Calculated properties

| Crystal | Symmetry | Case | Functional | Remark | Result | experimental value |
|---|---|---|---|---|---|---|
| Ti2InN | R-3m | - | HSE06 hybrid DFT | - | heat of formation -1.1 eV/atom | - |
| Ge<sub>4</sub>MoTaV<sub>4</sub>Zr<sub>2</sub> | I4mm, #107 | - | optB88-vdW | - | computed bandgap 0.0 eV | - |
| MnPdSb<sub>2</sub>Ti<sub>2</sub> | R3m, #160 | - | r2SCAN meta-GGA | - | bulk modulus K 100 GPa | - |
| Nb<sub>2</sub>O<sub>9</sub>Sr<sub>4</sub> | P6<sub>3</sub>/m, #176 | Mn dopant on a Nb site (Mn<sub>Nb</sub>) | r²SCAN with HSE06 band edges | - | ε(2+/+) − E<sub>v</sub> 0.21 eV; E<sub>c</sub> − ε(2+/+) 5.21 eV | - |
| BPSi<sub>2</sub> | I-42d, #122 | at 2 GPa | mBJ | - | computed minimum direct energy gap 1.010 eV | - |
| CuGa3 | Immm | - | r2SCAN meta-GGA | - | hyperbolic bandwidth 0.00 eV; interband ε<sub>2</sub> averaged over 800–2500 nm 65 | - |
| As<sub>2</sub>Pd<sub>8</sub>Sb | C2/m, #12 | - | r2SCAN meta-GGA | - | density of states at the Fermi energy including spin-orbit interaction 0.37 per eV per atom | - |
| AuIn<sub>2</sub> | Fm-3m, #225 | - | r²SCAN-L | - | heat of formation -0.2 eV/atom | formation enthalpy = -18 kcal/mol (298.15 K) |
| InNSc<sub>2</sub>Y | P4/mmm, #123 | - | PET-OMAD-S (machine-learned potential) | - | bulk modulus K 101 GPa | - |
| N<sub>2</sub>OZr<sub>2</sub> | P1, #1 | electron transport | r²SCAN with spin–orbit coupling | - | Seebeck coefficient S at T = 300 K and doping concentration 1e+18 cm⁻³ -441 uV/K; Seebeck coefficient S at T = 300 K and doping concentration 1e+19 cm⁻³ -248 uV/K; Seebeck coefficient S at T = 300 K and doping concentration 1e+20 cm⁻³ -87 uV/K; Seebeck coefficient S at T = 300 K and doping concentration 1e+21 cm⁻³ -18 uV/K | - |
| NbO<sub>4</sub>Rh | C2/m, #12 | - | r²SCAN with spin–orbit coupling | - | bandgap (r2SCAN, SOC included) 1.15 eV | - |
| Nb4CoSi | P4/mcc | - | r2SCAN meta-GGA | - | plasma energy ħω_p along a 2.5 eV; c-axis plasma frequency 3.1 eV | - |
| Ca2Ni4PtAs3 | P-4m2 | - | r2SCAN meta-GGA | - | partial DOS of Ca 3d states at E<sub>F</sub> per eV and Ca atom 0.28; partial DOS of Ni 3d states at E<sub>F</sub> per eV and Ni atom 0.91; partial DOS of Pt 5d states at E<sub>F</sub> per eV and Pt atom 0.73; partial DOS of As 4s states at E<sub>F</sub> per eV and As atom 0.043; partial DOS of As 4p states at E<sub>F</sub> per eV and As atom 0.47 | - |
| alpha-sodium hexahydroaluminate | - | p-type carriers | HSE06 with spin–orbit coupling | - | Seebeck coefficient S at T = 900 K and doping concentration 1e+18 cm⁻³ 733 uV/K; Seebeck coefficient S at T = 900 K and doping concentration 1e+19 cm⁻³ 535 uV/K; Seebeck coefficient S at T = 900 K and doping concentration 1e+20 cm⁻³ 338 uV/K; Seebeck coefficient S at T = 900 K and doping concentration 1e+21 cm⁻³ 154 uV/K | - |
| As<sub>2</sub>CaNa<sub>2</sub>Zn | Pmc2<sub>1</sub>, #26 | - | r2SCAN meta-GGA | - | n-type DOS effective mass 0.11 m0; 300 K effective density of conduction-band states N<sub>C</sub> 8.9e+17 cm^-3; energy distance from the lowest conduction band to the next 0.82 eV; effective mass (holes) 0.53 m0; hole density-of-states effective mass 1.7 m0; valence-band effective DOS at 300 K 5.7e+19 cm^-3 | - |
| amorphous Ta<sub>2</sub>O<sub>5</sub>–Ga<sub>2</sub>O<sub>3</sub>–TiO<sub>2</sub>–Nb<sub>2</sub>O<sub>5</sub> (50 mol% Ta<sub>2</sub>O<sub>5</sub>, 16.4 mol% Ga<sub>2</sub>O<sub>3</sub>, 27.6 mol% TiO<sub>2</sub>, 6 mol% Nb<sub>2</sub>O<sub>5</sub>) | - | - | r²SCAN+rVV10 | a learned potential made the glass | mass per unit volume 6.51 g/cm3 | - |
| O<sub>8</sub>SiTi<sub>3</sub> | P2<sub>1</sub>/c, #14 | - | HSE06 hybrid DFT | - | heat of formation -3.0 eV/atom | - |
| CoPd<sub>9</sub>Pt<sub>2</sub> | P4/mmm, #123 | - | r²SCAN with spin–orbit coupling | - | spin-only saturation magnetization μ₀M_s 0.41 T | - |
| ordered In<sub>0.25</sub>Al<sub>0.75</sub>P<sub>0.5</sub>Sb<sub>0.5</sub> | Cm, #8 | -1% biaxial strain in the (001) plane | DFT (PBEsol) | - | volume per atom 25 Å3/atom | - |
| Mg<sub>0.754</sub>Sn<sub>0.246</sub>O | Fm-3m, #225 | randomly substituted solid solution | r2SCAN meta-GGA | The cell didn't keep the structure that is given, since its atoms moved up to 1.7 Å from their sites and it was strained by 6%, so its values are those of a distorted form | mean Mg–O bond distance in the given structure 2.29 Å; mean Sn–O bond distance in the given structure 2.69 Å | - |
| cubic CaF<sub>2</sub>(110)/tetragonal Ga<sub>2</sub>AsP(100) [zincblende (110)] stack | - | - | r²SCAN+rVV10 | - | work of interfacial separation 0.872 J/m^2; shortest interatomic distance across the interface 2.03 Å; interfacial dipole -2.10 eV | - |
| SrCoO3 | Pna21 | - | r²SCAN+U | - | E_above_hull 1 meV per atom; theoretical density 5.31 g/cm3 | SrCoO3 (perovskite, Pm-3m): density = 5.605 g/cm³ (from unit-cell volume) |
| C<sub>2</sub>CrTi | R-3m, #166 | no spin | r2SCAN meta-GGA | - | volume per atom 9 Å3/atom | - |
| C<sub>26</sub>H<sub>24</sub>CuF<sub>2</sub>N<sub>4</sub>O<sub>8</sub> | P-1, #2 | - | r²SCAN+rVV10 | - | main component V<sub>zz</sub> of the EFG tensor at Cu -10.5 ×10²¹ V/m²; asymmetry parameter of the electric field gradient at Cu 0.17; Cu quadrupolar coupling magnitude 55.8 MHz; highest Cu NQR frequency 28.1 MHz; main component V<sub>zz</sub> of the EFG tensor at F 27.5 ×10²¹ V/m²; asymmetry parameter of the electric field gradient at F 0.19 | - |
| CaIn<sub>7</sub>Ir<sub>2</sub> | I4/mmm, #139 | - | MACE-MPA-0 (machine-learned potential) | - | volume per atom 24 Å3/atom | - |
| MoSiV | P-62m, #189 | (10-10) facet, 5.7 Å film | r²SCAN+SOC | - | N(E) within ~0.2 eV of E<sub>F</sub> 0.820 states/eV per atom | - |
| Ba3Sc2Bi4 | C2/m | - | r²SCAN+rVV10 | - | nearest-neighbour Sc–Bi distance 2.83 Å; nearest-neighbour Ba–Bi distance 3.47 Å | - |
| Fe<sub>2</sub>O<sub>6</sub>Sr<sub>3</sub> | R-3c, #167 | - | r²SCAN+U | - | electron band mass 2.20 m0 | - |
| InGaZnO4 | P2/m | Al on Zn's site next to Hf on In's site, an ordered alloy | r2SCAN meta-GGA | - | binding energy (> 0 is attractive) for (Al<sub>Zn</sub>-Hf<sub>In</sub>) (q = +2) formed from Al<sub>Zn</sub> (q = +1) + Hf<sub>In</sub> (q = +1) -0.19 eV | - |
| TaVCu₆Zn₄ | No. 139 | - | DFT (PBEsol) | - | min. optical phonon freq. at Γ (imag. as negative) 86.20 cm-1 | - |
| Ag<sub>4</sub>HgP<sub>12</sub> | P2<sub>1</sub>/c, #14 | temperature: 300 | HSE06 hybrid DFT | - | κ<sub>L</sub> along c at 300 K (HSE06, phonon BTE) 0.96 W/(m·K) | - |
| Y3Zr2Sb3 | P63/mcm | - | r²SCAN+rVV10 | - | ρλ product along the least favorable axis 29.8 ×10⁻¹⁶ Ω m² | - |